Calculated properties

YAl₆ (space group P4/nbm, tetragonal) by r2SCAN meta-GGA => incompressibility 76 GPa
Ru4ZnSi3 (space group P4/mmm) by r2SCAN meta-GGA => incompressibility 264 GPa
Ta₄Mo (space group I4/m, tetragonal) by r2SCAN meta-GGA => incompressibility 213 GPa
BaCuInSn2 (space group Imm2) by r2SCAN meta-GGA => incompressibility 52 GPa
MnNi₄Ga (space group C2/m, monoclinic) by r2SCAN meta-GGA => incompressibility 183 GPa
InGa₂P₂As (space group Imm2, orthorhombic) by DFT (PBEsol) => incompressibility 73 GPa
LaMg₉Pd₃ (space group C2/m, monoclinic) by r2SCAN meta-GGA => incompressibility 60 GPa
CaYMg₂ (space group P4/mmm, tetragonal) by r2SCAN meta-GGA => incompressibility 34 GPa
PbNbO₃ (space group Pm3̄m, cubic) by HSE06 hybrid DFT => incompressibility 200 GPa
CaCrP₄O₁₂ (space group C2/c, monoclinic) by r²SCAN+U => incompressibility 43 GPa
thallium tetrafluoroaluminate (TlAlF₄) (space group P4/mmm, tetragonal) by r2SCAN meta-GGA => incompressibility 69 GPa
ordered BaZnSi₀.₅Ge₀.₅ (space group P6̄m2, hexagonal) by DFT (PBEsol) => incompressibility 47 GPa
GdAuSTe (space group R-3m) by rVV10 => incompressibility 44 GPa
Sn₃Te₄ (space group C2/m, monoclinic) by MACE-MPA-0 (machine-learned potential) (remark: doubtful) => incompressibility 27 GPa
Hf₃ZrC (space group Pm3̄m, cubic) by DFT (PBEsol) => incompressibility 145 GPa
AgHg₂GaSe₄ (space group I4̄2m, tetragonal) by DFT (PBEsol) => incompressibility 56 GPa
TaNb2Te6 (space group Cm) by r²SCAN+rVV10 => incompressibility 41 GPa
ZrVO3 (space group R3c) by r²SCAN+U => incompressibility 174 GPa
CaSc₂ZrO₆ (space group R3, rhombohedral) by DFT (PBEsol) => incompressibility 160 GPa
NbMnAs (space group Pnma, orthorhombic) by r2SCAN meta-GGA => incompressibility 156 GPa
CrGeIrO6 (space group P42nm) by r²SCAN+U => incompressibility 251 GPa
TaV5C4 (space group C2/m) by r2SCAN meta-GGA => incompressibility 244 GPa
C₁₃H₈BrClFNO (space group P1̄, triclinic) by r²SCAN+rVV10 => incompressibility 12 GPa
calcium carbonate (CaCO₃) (space group P2₁/c, monoclinic) by DFT (PBEsol) => incompressibility 102 GPa [experiment: CaCO3 (calcite, R-3c): bulk modulus 76.8 GPa]
Ba₃MgSi₂O₈ (space group P3̄, trigonal) by r2SCAN meta-GGA => incompressibility 101 GPa